DFT results

When Sr2As2O7 (C2/m) is calculated with r2SCAN+rVV10, the formation energy is -2.28 eV/atom.

When T2-Al2MgC2 is calculated with GW (G0W0 from PBE), the calculated band gap is 2.45 eV.

Experiment gives MoPbO4 (I41/a) a density of 6.95 g/cm³ (tetragonal 4/m, single crystal) and a = 5.431, c = 12.107 Å (scheelite type). When wulfenite (MoPbO4) is calculated with PBEsol, the density is 6.917 g/cm³, the mean distance to the nearest neighbour is 1.915 Å, the lattice constant a is 5.429 Å, the lattice constant c is 11.96 Å and the mean distance from the Pb site to its 8 nearest neighbours is 2.603 Å.

Experiment gives PbBr2 (Pnma) a band gap of 4.23 eV (from exciton spectrum). We ran LDA on PbBr2 (R-3m) and found that its calculated band gap is 2.31 eV.

We ran PBE on α-CuAlBr4 (P-42c) and found that its density is 3.59 g/cm³, its energy above competing phases is -26 meV/atom and its cohesive energy is 2.94 eV/atom.

When V2ThO6 (No. 12) is calculated with r²SCAN, the formation energy is -3.11 eV/atom.

When LuLaO3 (No. 62) (ε_biax = +0.8% in the (010) plane) is calculated with PBEsol, the lattice constant a is 6.027 Å, the lattice constant b is 8.270 Å, the lattice constant c is 5.830 Å, the density is 8.272 g/cm³, the mean distance to the nearest neighbour is 2.236 Å and the shortest distance from La to its first shell of neighbours is 2.357 Å.

When Mg5Zn2Se7 (Immm) is calculated with rSCAN, the mean electron effective mass is 0.40 m_e.

When TaSbO5 (No. 63) is calculated with PBEsol, the volume is 18.2 Å³/atom.

When MoWS2Te2 (No. 8) is calculated with LDA (remark: doubtful), the mean electron effective mass is 0.47 m_e.

When CrMnB8 (P21212) is calculated with PBE, the volume is 7.3 Å³/atom.

We ran PBE on Ba2NiWO6 (Fm-3m) and found that its density is 7.58 g/cm³, its energy above competing phases is 31 meV/atom and its cohesive energy is 5.86 eV/atom.

When InAu2Hf (No. 225) is calculated with r²SCAN, the density of states within about 0.2 eV of the Fermi level is 0.291 states/eV per atom and the mean Fermi velocity is 8.527 10⁵ m/s.

We ran r²SCAN on Ru2BaAsP(001) (No. 123) and found that its surface energy is 0.65 J/m2.

When ScCaGeH (No. 187) is calculated with PBEsol, the bulk modulus is 59 GPa.

When an atomically thin sheet of ε-GaTe (number of layers: 1) is calculated with PET-OMat-S+D3(BJ) (machine-learned potential), the cleavage energy is 0.30 J/m2.

Experiment gives Ag2Te (P21/c) a density of 8.32 g/cm³. When β-Ag2Te (P21/c) is calculated with PBEsol, the density is 8.71 g/cm³ and the states at Fermi level is 0.05 per eV per atom.

We ran r²SCAN on Nb3Na4SbO12 (No. 161) and found that its net magnetic moment is 0.00 μB/atom.

When PdLi2Si2 (No. 141) is calculated with r²SCAN, the highest vibration at Γ, without the longitudinal shift is 502 cm⁻¹, the lowest optical vibration is 109 cm⁻¹ and the root-mean-square frequency of the vibrations is 301 cm⁻¹.

We ran r2SCAN+U on Co5O8 (C2) and found that its volume is 9.9 Å³/atom.

We ran PBEsol on the (100) surface of ZrCuSiAs (P4/nmm) (3.6 Å film) and found that its mean distance to the nearest neighbour is 2.452 Å, its distance between the film's outermost nuclei is 2.925 Å and its shortest distance between two atoms is 2.359 Å.

When CsNaAg2Te2 (I4/mcm) is calculated with r²SCAN, the volume is 35.4 Å³/atom.

We ran r²SCAN on Ga2O3 (No. 4) and found that its energy above competing phases is 26 meV/atom.

When RhTe3 (C2/m) is calculated with r2SCAN+D4, from the Fermi surface, the mean plasma frequency is 2.01 eV.

In the lab, YbCl2 (Pbca) shows a density of 5.27 g/cm³. When YbCl2 (Pbca) is calculated with r²SCAN, the density is 5.44 g/cm³, the energy above competing phases is -20 meV/atom and the cohesive energy is 4.16 eV/atom.

When PtAcP (No. 194) is calculated with HSE06, the volume is 22.5 Å³/atom.

We ran r²SCAN on Pt5Si2 (No. 140) and found that its density is 16.61 g/cm³, its cohesive energy is 5.98 eV/atom and its states at Fermi level is 0.09 per eV per atom.

We ran vdW-DF3-opt2 on 2H-TaS2 (P63/mmc) and found that its net magnetic moment is 0.00 μB/atom.

We ran r2SCAN+rVV10 on CuZn4Te4Br (Cm) and found that its formation energy is -0.48 eV/atom.

We ran PBE on ZnPt (P-6m2) and found that its calculated band gap is 0.00 eV.

When Bi5MgDy4 (No. 156) is calculated with r²SCAN, the density is 8.87 g/cm³ and the states at Fermi level is 0.308 per eV per atom.

When Pt2NaSe3 (No. 166) is calculated with r2SCAN+rVV10, the net magnetic moment is 0.00 μB/atom.